Compound  Symmetry  Method  Entropy of lattice vibrations at 50 K [J/(mol K)]  Entropy of lattice vibrations at 100 K [J/(mol K)]  Entropy of lattice vibrations at 200 K [J/(mol K)]  Entropy of lattice vibrations at 298 K [J/(mol K)]  Entropy of lattice vibrations at 600 K [J/(mol K)]  Entropy of lattice vibrations at 1000 K [J/(mol K)]  experiment
samsonite (Ag4MnSb2S6)  -  r2SCAN meta-GGA  101  221  396  515  733  898  -
Ca5 Sb2 Te2  Cmce  r2SCAN+rVV10  49.5  141.3  273.6  358.2  512.1  625.5  -
Li4FeSbO6  C2  r2SCAN+U  7  36  121  202  382  528  -
Al1 F6 In1 Mg1  P312  r2SCAN meta-GGA  31.5  75.6  156.6  223.2  362.7  473.4  -
Gd1 Li3 Sb2  P-3m1  r2SCAN meta-GGA  23.4  68.4  141.0  192.6  292.2  367.2  -
CuWO4 (copper(II) tungstate)  P-1  r2SCAN meta-GGA  9.6  31.8  79.2  118.8  206.4  278.4  standard entropy = 129 J/(mol K) (298 K)
Ge2 Hf1 O6  C2/c  r2SCAN meta-GGA  15.3  49.5  117.9  176.4  305.1  412.2  -
N2 Se2 Sn1  C2/m  r2SCAN+rVV10  41.0  93.0  163.0  207.5  287.5  348.0  -
Ba1 O6 Te1 Ti1  P312  r2SCAN meta-GGA  18.9  54.0  123.3  183.6  315.9  424.8  -
Ag6 O4 Sr1  Pnna  r2SCAN meta-GGA  76  172  306  398  579  716  -
As1 Cr1 O1 Si1  Pmc2_1  r2SCAN meta-GGA  6.4  25.6  64.4  94.8  156.8  206.0  -
Cu6TaNbTe8  P-4m2  r2SCAN+rVV10  94  250  480  629  902  1104  -
B6 Cd1 O18 Sn1 Sr6  R-3  r2SCAN meta-GGA  48  173  419  618  1053  1424  -
Be3 F9 Rb1 Zn1  P-6c2  r2SCAN meta-GGA  35  99  218  312  517  685  -
CuZn2(PO4)2  P-1  r2SCAN meta-GGA  13  55  146  222  400  552  -
Ca1 O8 V2 Zr1  I-4m2  r2SCAN meta-GGA  10  49  142  221  394  538  -